Compound & Symmetry & Theory & Remark & Magnetic moment per formula unit [μB] \\
\hline
La2SnH & P4/nmm & LDA & - & 0.00 \\
Ca2MoInN & P4/mmm & PBEsol+SOC & another spin order may be lower & 1.13 \\
Cu1 Ni3 & I4/mmm & r2SCAN & - & 1.90 \\
C4 Mn5 Rh8 & Amm2 & PBE & another spin order may be lower & 5.08 \\
Bi4 Co3 I1 O14 & Cm & r2SCAN+U & - & 2.00 \\
As2 Ge1 Na2 & Ibam & r2SCAN+rVV10 & - & 0.00 \\
CoSbO2(PO4) & P21/c & r2SCAN+U+rVV10 & the magnetic order is undecided & 0.00 \\
LuPdCd & P-62m & r2SCAN & - & 0.00 \\